Computed values

* lanthanum yttrium sulfide (LaYS3) [P21/m, #11], (0 0 1) surface plane, top layer La, then S, from the bulk band edges: hybrid DFT (HSE06) E_vac − E_VBM 5.13 eV
* SrH2S2 [P-3m1, #164], nanosheet, 2 ML: r²SCAN+D4 E_vac − E_VBM 5.49 eV
* Ca3BO3P [P63/mmc, #194], (10-12) surface plane: r²SCAN+rVV10 E_vac − E_VBM 2.67 eV
* marcasite-type iron diselenide, (1 0 1) surface plane, top layer Se, then Fe, from the bulk band edges: hybrid DFT (HSE06) E_vac − E_VBM 5.36 eV
* pseudowollastonite-type strontium germanate, (1 0 -1) surface plane: DFT (r2SCAN) E_vac − E_VBM 6.63 eV
* SnLi2Se3 [Cc, #9], (1 1 -1) surface plane, top layer Sn, then Li, from the bulk band edges: hybrid DFT (HSE06) E_vac − E_VBM 6.36 eV
* cesium trivanadate (CsV3O8) [P21/m, #11], (0 0 1) surface plane: r²SCAN+U E_vac − E_VBM 5.75 eV
* strontium scandate (SrSc2O4) [Cmcm, #63], (0 0 1) surface plane, top layer SrO, then O, from the bulk band edges: hybrid DFT (HSE06) E_vac − E_VBM 4.75 eV
* BiCuPtS3 [P212121], (010) surface, ending in BiCuPtS3 over BiCuPtS3, from the bulk band edges: DFT (r2SCAN) E_vac − E_VBM 5.24 eV
* Cu2ZnO4 [Fd-3m], (100) surface, ending in half a plane of Zn over 2 O, from the bulk band edges: DFT (r2SCAN) E_vac − E_VBM 6.11 eV
* chalcopyrite copper indium sulfide [I-42d, #122], (1 0 1) surface plane, top layer Cu, then S, from the bulk band edges: hybrid DFT (HSE06) E_vac − E_VBM 5.88 eV [observed: CuInS2 (I-42d): surface ionisation energy = 5.05 eV]
* BeNaP [P4/nmm, #129], (1 0 0) surface plane, 9.4-Å-thick slab: N12-SX E_vac − E_VBM 3.88 eV
* ScSr2SbO6 [P21/c, #14], (0 1 0) surface plane, 5.7-Å-thick slab: DFT (r2SCAN) E_vac − E_VBM 5.19 eV
* ZnCa3O4 [P4/mmm, #123], (1 1 2) surface plane, top layer CaO, then CaZnO2, from the bulk band edges: DFT (r2SCAN) E_vac − E_VBM 4.09 eV
* Ga2Cu2SeS3 [C2, #5], (1 1 -1) surface plane, top layer CuGaSeS, then Cu, from the bulk band edges: DFT (r2SCAN) E_vac − E_VBM 5.20 eV
* BeGeAsP [Cc, #9], (1 1 0) surface plane, top layer a half layer of As, then Be, from the bulk band edges: DFT (r2SCAN) E_vac − E_VBM 4.89 eV
* Al4SbAs3 [P-43m, #215], (1 0 0) surface plane, top layer a half layer of SbAs, then 2 Al, from the bulk band edges: hybrid DFT (HSE06) E_vac − E_VBM 5.73 eV
* auric oxide (Au2O3) [Fdd2, #43], (1 0 1) surface plane, top layer O, then Au, from the bulk band edges: hybrid DFT (HSE06) E_vac − E_VBM 7.43 eV
* Pr(SO4)Cl [P21/c], (11-2) surface, ending in O over O, from the bulk band edges: DFT (r2SCAN) (remark: 4f levels left out) E_vac − E_VBM 8.23 eV
* MnPO4F [P-1, #2], (0 1 -1) surface plane, top layer a half layer of O, then P, a half layer of O and 2 O, from the bulk band edges: r²SCAN+U E_vac − E_VBM 8.41 eV
* thallium pyrovanadate (Tl4V2O7) [P-3m1, #164], (10-11) surface plane, top layer 2 O, then Tl, from the bulk band edges: DFT (r2SCAN) E_vac − E_VBM 5.82 eV
* Bi4SnTe7 [P-3m1], (0001) surface, ending in Te over Bi, Te and Sn, from the bulk band edges: r²SCAN+rVV10 E_vac − E_VBM 5.07 eV
* BiAgOSe [P4/nmm, #129], (1 0 1) surface plane, 11.0-Å-thick slab: N12 E_vac − E_VBM 4.60 eV
* BeSiO3 [Aem2, #39], (0 1 0) surface plane: DFT (r2SCAN) E_vac − E_VBM 7.94 eV